Computed values

[PET-OMat-S (machine-learned potential)] tetragonal VBe12 (I4/mmm): conventional cell volume = 216.4 Å³, number of formula units Z = 2
[HSE06] orthorhombic PdP2O6 (Pmna): cell volume V = 256.2 Å³, number of formula units Z = 2